First-principles data

According to MS-B86bl, CsCl-type SrSe (space group Pm-3m) has an electron effective mass of 0.42 mₑ.

At the r2SCAN+rVV10 level, K3Nd3PaS8 (space group R-3m, rhombohedral) shows an electron effective mass of 0.84 mₑ.